Calculated properties

Calculations on orthorhombic Bi9Pb8Te9 (space group No. 44) with r2SCAN+rVV10 yield a total magnetic moment of 0.00 μB/formula unit.